Y2ScPd5Al2 (P4/mbm, #127); r²SCAN; V_zz(Y): 3.56 ×10²¹ V/m²; η of the EFG at Y: 0.94; V_zz(Sc): -1.23 ×10²¹ V/m²; η of the EFG at Sc: 0.00; magnitude of e²qQ/h at the Sc site: 6.57 MHz; maximum scandium nuclear quadrupole resonance (NQR) frequency: 1.41 MHz